Calculated properties

We ran r²SCAN on KVO2(SO4) [P212121] (at 300 K) and found that its median group velocity v_g of the heat carriers is 2.2 km s⁻¹. When amorphous Al62Zr24Hf14 oxide is calculated with r²SCAN (remark: a learned potential made the glass), the total dielectric constant (electronic + ionic) is 14.754. We ran r2SCAN+rVV10 on La4BiTe2Se [P2/m] and found that its unscreened plasma energy of the conduction electrons is 3.16 eV, its lowest principal unscreened plasma frequency is 2.81 eV, its lowest-energy plasmon is 10.70 eV, its α_s (opaque sample) is 59 %, its T_lum (film thickness 10 nm) is 58 % and its width of the hyperbolic frequency range is 0.00 eV. When the (010) surface plane of Sc4As3S [Cmmm, #65] is calculated with r²SCAN (remark: on the Sc2AsS side of (010), N next to Sc, H to As and Sc), the r2SCAN dissociative adsorption energy of NH3 (adjacent fragments) is 0.63 eV. When the (11-20) surface of SrCu [R-3m] (6.4 Å film) is calculated with HSE, the computed VBM–CBM gap is 0.00 eV. We ran r2SCAN+rVV10 on Sb (01-15) on top of Ru2Si (001), fit 3 and found that its ideal work of separation (W_sep) is 2.03 J m⁻², its shortest nearest-neighbour distance across the interface is 2.54 angstrom and its work function of Sb minus that of Ru2Si is -0.539 eV. When TaNiGe [Pnma, #62] is calculated with r²SCAN, the bulk modulus is 218 GPa. When substitutional N on the O site next to antisite Zn on the Ga sublattice in InGaZnO4 [P2/m, #10] (an ordered alloy) is calculated with HSE (remark: the host may rearrange around N_O–Zn_Ga(+2)), the association energy (E_F at midgap, isolated defects minus complex) is 0.02 eV. When RaSi2O2N2 [Pbcn, #60] is calculated with r²SCAN, the formation energy is -2.24 eV atom⁻¹. We ran r2SCAN+U+rVV10 on Ni5(TeO3)4Br2 [C2/c, #15] and found that its Néel temperature is 17 K, its mean-field critical temperature is 37 K, its Weiss constant θ is -16 K, its magnon band width is 13 meV, its maximum magnon propagation speed is 1.6 km s⁻¹ and its spin-wave velocity along the slowest direction is 1.1 km s⁻¹. We ran r²SCAN on NaCl-type TbS (at 300 K) and found that its cubic anharmonic force as a percentage of the harmonic force at classical thermal displacements is 17, its percent 4-phonon contribution to τ⁻¹ of heat-carrying phonons is 46 and its percentage contribution of tunneling to thermal conductivity is 0.00. We ran r²SCAN on La2ScRhO6 [P21/c, #14] and found that its band center of the strongest IR absorption is 516 cm-1, its maximum IR mode intensity is 1408 km/mol, its sum of IR intensities is 10059 km/mol and its frequency of the highest polar LO mode is 667 cm-1. We ran GGA-PBEsol on the (100) surface plane of Nb6WPd [I4/mmm, #139] (6.9 Å film) and found that its electronic DOS in a window of about ±0.2 eV centered on the Fermi energy is 1.300 states/eV per atom. When BiF5 [I4/m, #87] is calculated with r2SCAN+rVV10 shifted to the HSE06 gap, the refractive index in the long-wavelength limit is 1.65, the optical dielectric constant is 2.72, the n at 589 nm is 1.68, the optical birefringence (λ → ∞) is 0.125, the double refraction for 589 nm light is 0.136 and the Abbe number (ν_d) is 29. When Cs2Ag2ZrTe4 [C222, #21] (at 300 K) is calculated with r2SCAN+rVV10, the upper cut-off frequency enclosing 50% of the integrated spectral thermal conductivity κ(ω) is 24 cm-1 and the upper cut-off frequency enclosing 90% of the integrated spectral thermal conductivity κ(ω) is 51 cm-1. When åkermanite-type Sr2CuSi2O7 is calculated with r²SCAN, the highest lattice vibrational frequency is 1064 cm-1, the maximum ω_LO(Γ) is 1064 cm-1, the mean vibrational frequency is 406 cm-1, the Debye temperature from the first moment of the phonon density of states is 779 K, the largest frequency gap in the phonon band structure is 173 cm-1 and the E_ZPE is 75.5 meV per atom.